According to r2SCAN meta-GGA, BaSO3 (Pm) has a 44 component of the elastic stiffness tensor in Voigt notation of 21.0 GPa, a 55 component of the elastic stiffness tensor in Voigt notation of 3.8 GPa, a 66 component of the elastic stiffness tensor in Voigt notation of 31.4 GPa, a 15 component of the elastic stiffness tensor in Voigt notation of 1.3 GPa, a 25 component of the elastic stiffness tensor in Voigt notation of 2.6 GPa and a 35 component of the elastic stiffness tensor in Voigt notation of 4.8 GPa.